Computed values

[PBEsol] Mg4Bi2O (I4/mmm): unit cell volume = 282.2 Å³, number of formula units Z = 2
[r²SCAN] WIrGa (F-43m): unit cell volume = 205.8 Å³, number of atoms in the cell = 12
[HSE06] Zr4SnC2As (P-6m2): unit cell volume (Z = 1) = 136.5 Å³
[PET-OMAD-S (machine-learned potential)] Cu5AuGa2 (I4/mmm): unit cell volume = 206.1 Å³, number of atoms in the cell = 16
[PET-OMat-S+D3(BJ) (machine-learned potential)] As2Se3 (Pnma): unit cell volume (20 atoms) = 473.3 Å³
[PBEsol] Sr2AlNbO6 (I4/m): unit cell volume (20 atoms) = 234.6 Å³
[PBEsol] TiPdGe (P-62m): unit cell volume = 137.2 Å³, number of formula units Z = 3
[PET-OMat-S+D3(BJ) (machine-learned potential)] AlScIn2N4 (R-3m): unit cell volume (hexagonal axes) = 269.2 Å³, number of atoms in the cell = 24
[N12] tetragonal SrTiO3: unit cell volume (20 atoms) = 234.0 Å³
[r²SCAN] LaPd5Al2 (I4/mmm): unit cell volume (16 atoms) = 264.2 Å³, volume per atom = 16.51 Å³
[HSE06] Mg2Cd2Se3Te (R3m): unit cell volume (hexagonal axes) = 701.7 Å³, number of formula units Z = 3
[r²SCAN] Cs2K2OF2 (Cmmm): unit cell volume = 362.6 Å³, number of atoms in the cell = 14
[optB86b-vdW] Fe2Pt (Fd-3m): unit cell volume (24 atoms) = 301.9 Å³
[LDA] Pb2CuO2F2 (I4/mmm): unit cell volume (14 atoms) = 195.6 Å³
[LAK] Pb2ZnSeTe2 (I-4m2): unit cell volume (12 atoms) = 481.7 Å³
[r2SCAN+rVV10] Sc6Sb2N5 (P63/mmc): unit cell volume = 387.7 Å³, number of atoms in the cell = 26